First-principles data

Compound; Symmetry; Method; Result
MgTi(BO₃)₂; R-3; HSE06 hybrid DFT; "calculated direct gap E_g^dir 4.77 eV; crystallographic density D_x 3.47 g/cm^3"
RaGe(BO3)2; R-3; r2SCAN meta-GGA; formation energy per atom -2.54 eV per atom
NdRu₂B₂; Fddd; PET-OMat, quasi-harmonic to first order (on a structure that the potential relaxed and DFT didn't); "average linear thermal expansion coefficient at 300 K (machine-learning potential) 5.4 10⁻⁶/K; average linear CTE (300–1000 K, MLIP) 6.4 10⁻⁶/K; lattice thermal expansion coefficient (1/a)(da/dT) at 300 K with an ML potential -4.1 10⁻⁶/K; α_b (300 K, MLIP) 13.2 10⁻⁶/K; axial thermal expansivity (1/c)(dc/dT) at 300 K from an ML potential 7.2 10⁻⁶/K"
MgHfH₆; Pm-3; GGA-PBE; calculated direct gap E_g^dir 0.20 eV